formula; space group; case; theory; remark; result
O4SnTi; I4_1md; antimony incorporated on the tin sublattice (Sb_Sn), growth conditions giving the lowest defect formation energy; r2SCAN with HSE06 band edges; -; "formation energy with Fermi level at valence band top (charge +1) -3.00 eV; formation energy with Fermi level at valence band top (charge -1) 3.55 eV"
Ga7Se10; R32; Se vacancy, site 9d at 0.59 0 0, in the growth that favours it most; r2SCAN+rVV10 with HSE06 band edges; further charges may be stable; "formation energy with Fermi level at valence band top (charge 0) 1.53 eV; formation energy with Fermi level at valence band top (charge -1) 2.98 eV; formation energy with Fermi level at valence band top (charge -2) 4.82 eV"